Q: What does r2SCAN meta-GGA give for ZnPd3Sc2 (space group P-3m1)?
A: The mean Bader atomic volume of scandium is 10.3 Å3, the mean Bader atomic volume of palladium is 21.5 Å3 and the mean Bader atomic volume of zinc is 13.8 Å3.

Task: estimate the r2SCAN+U result for VAg2CaO4 (space group P1).
Answer: magnetic moment per atom 0.00 μ_B/atom

Task: estimate the r2SCAN meta-GGA result for CuRuHf4 (space group P4/mmm).
Answer: cell volume per atom 18.6 Å³ per atom

Task: estimate the r2SCAN meta-GGA result for TiCrO4 (space group P2_1/c).
Answer: crystallographic density Dx 4.58 g/cm³, formation energy with respect to competing phases 52 meV/atom and cohesive energy of the solid 5.95 eV/atom

Q: What does r2SCAN meta-GGA give for MoCsF7 (space group Pa-3)?
A: The electron effective mass for density of states calculations is 38 m_e, the effective density of states in the conduction band at 300 K is 5.8e+21 cm⁻³, the energy separation to the next conduction band is 0.00 eV and the energy separation between the two highest valence bands is 0.00 eV.

Q: What does r2SCAN meta-GGA give for CsB3O5 (space group P212121)?
A: The highest phonon frequency ω_max is 1533 cm^-1, the highest Γ-point LO phonon wavenumber is 1533 cm^-1, the phonon band centre is 625 cm^-1, the Debye temperature from the mean phonon frequency is 1200 K, the widest phononic band gap is 141 cm^-1 and the phonon zero-point energy EZP is 116.3 meV/atom.

Task: estimate the r2SCAN+rVV10 result for C14H4N2O8Pb2 (space group C2/c).
Answer: single-crystal elastic constant C46 0.9 GPa

Task: estimate the r2SCAN+U shifted to the HSE06 gap result for Mn2NbV3O12 (space group Pm).
Answer: theoretical excess of the optical onset over the energy gap 0.19 eV, E_onset (direct absorption, α = 10/μm) 3.15 eV, optical absorption coefficient for vertical transitions at a wavelength of 589 nm 0.00 per μm and maximum theoretical PV efficiency for a 0.5-micrometer-thick absorber (direct absorption only) 14.3 %

Task: estimate the r2SCAN meta-GGA result for RuGa2BiO8 (space group Cmmm).
Answer: Ga quadrupolar coupling constant CQ (absolute value) 14.8 MHz, highest NQR transition frequency for Ga 7.43 MHz, Vzz at the Ru nucleus -19.2 ×10²¹ V/m², η of the EFG at Ru 0.63, Ru quadrupolar coupling constant CQ (absolute value) 214 MHz and highest NQR transition frequency for Ru 60.1 MHz

Q: What does r2SCAN with HSE06 band edges give for B on the N site in lithium nitridoborate (space group P2_1/c) (Wyckoff 4e, x = 0.07, y = 0.56, z = 0.78)?
A: The E(2+/+) - E_VBM is 0.06 eV, the E_CBM - E(2+/+) is 4.64 eV, the E(+/0) - E_VBM is 0.98 eV, the E_CBM - E(+/0) is 3.73 eV, the E(-/2-) - E_VBM is 3.55 eV and the E_CBM - E(-/2-) is 1.15 eV.

Task: estimate the HSE06 hybrid DFT result for interstitial H in AsSe2 (space group C2).
Answer: E(+/-) - E_VBM 0.92 eV and E_CBM - E(+/-) 0.85 eV

Q: What does r2SCAN meta-GGA give for BaBe2(AsO4)2 (space group P-3m1)?
A: The Vzz at the Ba nucleus is 9.38 ×10²¹ V/m², the η of the EFG at Ba is 0.00, the Ba quadrupolar coupling constant CQ (absolute value) is 53.5 MHz, the highest NQR transition frequency for Ba is 26.8 MHz, the Vzz at the Be nucleus is 0.076 ×10²¹ V/m² and the η of the EFG at Be is 0.00.

Task: estimate the r2SCAN meta-GGA result for IrCo2Zr3 (space group Cmmm).
Answer: single-crystal elastic constant C44 69.1 GPa, single-crystal elastic constant C55 71.6 GPa and single-crystal elastic constant C66 71.4 GPa

Q: What does r2SCAN with spin–orbit coupling give for Ga4Co4La3 (space group I-43m)?
A: The orbital magnetic moment of cobalt with spins along [101] is 0.075 μB and the orbital magnetic moment of cobalt with spins along [1 0 −1] is 0.074 μB.

Task: estimate the r2SCAN with HSE06's shift result for amorphous Sn53Zn40Ge7 oxide (remark: a learned potential made the glass).
Answer: index of refraction at 633 nm 2.055

Task: estimate the r2SCAN meta-GGA result for a neutral Zr monovacancy in ordered Zr0.125Ti0.875N (space group Fm-3m) (Zr-rich growth conditions).
Answer: formation energy before geometry optimization 3.63 eV and ΔM_tot 0.0 μB

Q: What does r2SCAN meta-GGA give for AuPt3B (space group C2/m)?
A: The mean Bader atomic volume of platinum is 16.6 Å3, the mean Bader atomic volume of gold is 17.7 Å3 and the mean Bader atomic volume of boron is 5.7 Å3.

Q: What does phonons alone in PBEsol, at 300 K, with spin-orbit coupling give for CuLiSb (space group F-43m)?
A: The resistivity due to phonon scattering at 300 K, calculated with spin-orbit interaction is 8.41 μΩ·cm and the electron mean free path λ at 300 K (with SOC) is 13.3 nm.

Task: estimate the r2SCAN+rVV10 result for Ge2TeSe4S2 (space group C2) (-3% uniaxial strain along [010], other dimensions held).
Answer: lowest zone-center optical phonon frequency (negative if imaginary) 63.11 cm^-1

Task: estimate the r2SCAN meta-GGA result for In2RhBa8 (space group C2/m).
Answer: single-crystal elastic constant C46 0.8 GPa

Task: estimate the HSE06 hybrid DFT result for a sheet of In2ZrSe3 (space group P21/m) (2 layers).
Answer: surface ionization potential (IP) 4.17 eV

Task: estimate the r2SCAN meta-GGA result for KH2C10O8S4 (space group P-1).
Answer: ratio of absorption cross-section to particle volume for a small sphere suspended in water at wavelengths of 400 to 700 nm 5.4 μm²/μm³ and ratio of absorption cross-section to particle volume for a small sphere suspended in water at wavelengths of 700 to 1350 nm 0.62 μm²/μm³

Q: What does r2SCAN meta-GGA give for Pd4Y3 (space group R-3)?
A: The incompressibility is 100 GPa.

Task: estimate the r2SCAN meta-GGA result for Zr6SnBi2 (space group P-62m).
Answer: density of states at the Fermi level with spin-orbit coupling 0.28 per eV per atom